First-principles data

When hexagonal ReB2 in P63/mmc is calculated with DFT-LDA, the cell volume (Z = 2) is 52.84 Å³.
We ran GGA-PBEsol on Ge2Si in Imm2 and found that its cell volume is 261.0 Å³ and its number of formula units Z is 4.
We ran r2SCAN+U on Fe11Ti4O20 in No. 15 and found that its cell volume (140 atoms) is 1557 Å³.
When HfAuAl in No. 194 is calculated with r²SCAN, the cell volume (6 atoms) is 107.5 Å³.
When Sn3Ge3S2Te4 in No. 8 is calculated with optPBE-vdW, the cell volume is 705.9 Å³, the number of formula units Z is 2 and the volume per atom is 29.41 Å³.
We ran HSE on NaFeI4 in No. 82 and found that its cell volume is 592.3 Å³ and its number of atoms in the cell is 12.
When NaNO2 in Imm2 is calculated with GGA-PBEsol, the cell volume (8 atoms) is 108.0 Å³ and the volume per atom is 13.50 Å³.
When Ta3MnS8 in No. 166 is calculated with rVV10, the cell volume (hexagonal axes) is 717.9 Å³ and the number of atoms in the cell is 36.
We ran PET-MAD-S 1.6 (machine-learned potential) on CdZn3O4 in No. 160 and found that its cell volume (hexagonal axes, 24 atoms) is 306.6 Å³.
We ran r²SCAN on W2CrO9 in No. 123 and found that its cell volume (Z = 1) is 159.9 Å³.
We ran r2SCAN+rVV10 on RbMn4P3 in No. 123 and found that its cell volume (Z = 1) is 160.9 Å³.
When MnFeCo in No. 156 is calculated with SevenNet-0 (machine-learned potential), the cell volume is 32.43 Å³, the number of formula units Z is 1 and the volume per atom is 10.81 Å³.